Simulation summary

At the r²SCAN level, the La-Mg-Zn compound LaMgZn₄ (#191) shows a ΔEf of -0.33 eV/atom.
According to r2SCAN+D3(BJ), As₄S₅ (#4) (on the lattice of P4S5) has a min. optical phonon freq. at Γ (imag. as negative) of 32.71 cm-1.
At the r2SCAN+rVV10 level, a (101̄6)-oriented surface of platinum tin sulfide (PtSnS₄) (#164) shows a surface energy γ of 0.57 J/m2.
At the r²SCAN level, tin-119 Mössbauer spectra of V-Sn compound V₇Sn (#139) shows a Sn Mössbauer isomer shift with respect to CaSnO₃ or SnO₂ of 1.40 mm/s, a tin quadrupole splitting Δ of -0.27 mm/s, an electric field gradient Vzz at Sn of 3.28 ×10²¹ V/m² and a (Vxx − Vyy)/Vzz at the Sn site of 0.14.
According to r²SCAN, PbCuAsO4 (P-1) has a single-particle level of the hole polaron measured from the VBM of 1.06 eV and a self-trapped hole (STH) binding energy of 0.48 eV.
At the r2SCAN+rVV10 level, Fm-3m VN(100) on P-3m1 MgAl2C2(10-11), fit 3 shows a shortest interfacial contact distance of 1.92 Å and an interfacial dipole of 0.280 eV.
According to r²SCAN, the Ba-Ag-Ga compound Ba₃Ag₃Ga₈ (#71) has a ΔEf of -0.35 eV/atom.
According to r²SCAN, copper indium chromium selenide (CuInCr₄Se₈) (#216) has an αV/3 at 300 K of 9.8 ppm/K, a mean coefficient of linear thermal expansion from 300 to 1000 K of 10.3 ppm/K, a direction-averaged linear thermal expansivity at 300 K from a full quasi-harmonic calculation of 10.3 ppm/K, a mode-averaged Grüneisen parameter ⟨γ⟩ at T = 300 K of 1.21, a thermal pressure slope αV·KT at 300 K of 2.2 MPa/K and a ZPE-induced relative change in equilibrium volume of 0.44 % of volume.
At the Boltzmann transport at a constant relaxation time (r2SCAN's bands fitted to HSE06's, with spin-orbit coupling) level, lanthanum bismuth oxide (La₂BiO₂) (#72) (temperature: 300, bands: hse06, doping: 20) shows a Seebeck coefficient at 300 K and a hole concentration of 10²⁰ cm⁻³ in the constant relaxation time approximation of 166 μV K⁻¹, a p-type conductivity mass at 300 K and a doping level of 10²⁰ cm⁻³ of 0.21 m₀, a Nv*K* for holes (p = 10²⁰ cm⁻³, T = 300 K) of 19.2, a p-type PF_max (300 K, τ = 10 fs) of 36.7 μW/(cm K²), a maximum p-type power factor along the best axis at 300 K (τ = 10 fs) of 62.2 μW/(cm K²) and a p-type power factor anisotropy at 300 K (best-axis peak over worst-axis value at the same doping) of 655.7.
At the HSE06+SOC level, CoAsS (#31) shows an undoped a-axis Seebeck coefficient at 600 K of 464 μV K⁻¹, an undoped a-axis Seebeck coefficient at 900 K of 340 μV K⁻¹, a b-axis Seebeck coefficient αb (undoped, T = 600 K) of 156 μV K⁻¹, a b-axis Seebeck coefficient αb (undoped, T = 900 K) of 78 μV K⁻¹, an intrinsic Seebeck coefficient along the c axis at 600 K of 44 μV K⁻¹ and an intrinsic Seebeck coefficient along the c axis at 900 K of 27 μV K⁻¹.
At the HSE level, radium calcium osmium oxide (Ra₂CaOsO₆) (#225) shows a calculated min. direct gap of 1.07 eV.
At the r²SCAN level, Ruddlesden-Popper Sr₂HfO₄ (#139) shows a pressure coefficient dω/dp of the highest optical phonon of 9.7 cm-1/GPa, a mode Grüneisen parameter of the highest-frequency phonon of 2.10, a smallest Gruneisen parameter of phonon modes at 50 cm-1 and above of -0.51 and a modulus of volume elasticity of 133 GPa.
According to r²SCAN, Y2Cu2P3 (C2/m) (remark: metallic, and in good metals electrons carry most of the heat) has a bulk-to-shear modulus ratio of 1.68, a longitudinal speed of sound of 5.94 km/s, a transverse acoustic velocity of 3.43 km/s, a mean acoustic wave velocity of 3.80 km/s, a characteristic Debye temperature Θ of 433 K and a minimum lattice thermal conductivity of 1.0 W/m-K.
At the r²SCAN level, CsGa₃(SeO₃)₂F₆ (#186) shows a bulk-to-shear modulus ratio of 1.47, a longitudinal speed of sound of 4.12 km/s, a transverse acoustic velocity of 2.46 km/s, a mean acoustic wave velocity of 2.72 km/s, a characteristic Debye temperature Θ of 330 K and a minimum lattice thermal conductivity of 0.83 W/m-K.
According to r²SCAN, lithium chromium titanium selenide (Li₃Cr₂TiSe₆) (#12) has an effective hole mass parallel to b of 1.8 m₀, an effective mass of holes at 19° to the bc-plane normal of 3.9 m₀ and an effective mass of holes at 19° to the c-axis of 18 m₀.
According to r²SCAN, Y2Zn15Al2 (R-3m) has a cell volume per atom of 15.6 Å³ per atom.
According to PBEsol+DMFT, Ni5LiP (P4/mmm) (+4.5% uniaxial strain along [110]) has a largest long-lived d-shell local moment in the paramagnetic state of 0.336 μ_B, a highest instantaneous on-site magnetic moment of the d electrons of 0.994 μ_B and a quasiparticle mass enhancement of 1.729.
According to r²SCAN, Y2RuAu (P4/mmm) has an unscreened Drude plasma energy of 5.68 eV, a lowest unscreened intraband plasma energy over electric-field directions of 5.54 eV, a lowest-energy plasmon of 11.35 eV, a LSPR quality factor −ε′/ε″ (λ = 633 nm) of 0.31, a fraction of incident sunlight absorbed by an opaque specimen of 40 % and a T_lum (film thickness 10 nm) of 35 %.
At the HSE06+SOC level, conduction-band electrons in BaSb₂B₂O₇ (#155) shows a S (300 K, doping 1e+18 cm⁻³) of -588 μV K⁻¹, a S (300 K, doping 1e+19 cm⁻³) of -390 μV K⁻¹, a S (300 K, doping 1e+20 cm⁻³) of -192 μV K⁻¹ and a S (300 K, doping 1e+21 cm⁻³) of -36 μV K⁻¹.
According to HISS, the Ta-W-Mo compound TaW₃Mo₄ (#47) (+0.75% biaxial strain in the (100) plane) has a calculated E_gap of 0.00 eV.
According to r2SCAN+rVV10, a W(110) coating on TiSi-terminated Ti₅Si₃(101̄1) (Mn5Si3 structure) has a work of separation of 4.00 J/m2, an interfacial work of adhesion (bounded above by 2γ of the metal) of 4.00 J/m2, a Young's contact angle of 89 deg and a vertical distance across the interface of 1.75 Å.
According to r²SCAN, a (1 0 0)-oriented surface of Rb-Au compound RbAu (#221) (terminated by half a layer of Au over Rb, from the bulk band edges) has a surface ionization energy of 4.81 eV.
At the r2SCAN+rVV10 level, a configurationally random alloy of Zn(InₓAl₁₋ₓ)₂Te₄ (x = 0.75) (#82) shows a ΔEf of -0.49 eV/atom.
According to r²SCAN, BaAu3Si2 (C2/m) has a density of states at the Fermi level with spin-orbit coupling of 0.24 per eV per atom.